DFT results

Formula & Symmetry & Method & Remark & Energy of mixing from IrSCl and IrOCl in the P3m1 structure [meV/atom] \\
\hline
Ir₄SO₃Cl₄ & P3m1, trigonal & HSE06+D3 & doubtful: the cell and its end members may not have kept one structure & 8.094 \\